Calculations on Sr$_2$Pt$_8$SbP$_{11}$ (space group P1) with PBEsol yield a ΔE$_f$ of -0.81 eV per atom.

Calculations on BaLaCu$_2$O$_6$ (space group Fm-3m) with r2SCAN yield a smallest principal plasma frequency ħω_p of 4.47 eV, an E$_p$,mid/E$_p$,max of the three principal plasma energies of 1, a solar absorptance of a flat surface of 38 %, a T$_{vis}$ (daylight, 10 nm thick film) of 49 %, a plasmonic figure of merit −ε′/ε″ at 633 nm of 0.57 and a 633 nm reflectivity of 56 %.

Calculations on Sc$_5$NiPt$_4$ (space group P4/mmm) with r2SCAN yield an elastic stiffness C11 of 190 GPa, an elastic stiffness C12 of 119 GPa, an elastic stiffness C13 of 119 GPa, an elastic stiffness C33 of 193 GPa, an elastic stiffness C44 of 52.7 GPa and an elastic stiffness C66 of 55.0 GPa.

Calculations on a Zn (10-10) contact to ML PtSe$_2$ with r2SCAN+rVV10 yield a change in vacuum level upon adsorption of the 2D material of 0.428 eV.